Crystal; Theory; Weighted surface energy γ̄ (Wulff shape) [J/m2]; Particle flatness (Wulff model); Elongation of the Wulff shape; Particle sphericity from the Wulff construction; Formation energy of a 5 nm nanoparticle [eV per atom]; experimental value
alpha-aluminum; DFT-r2SCAN; 0.995; 1; 1; 0.94; 0.128; mean surface energy 1.14 J/m² (fcc)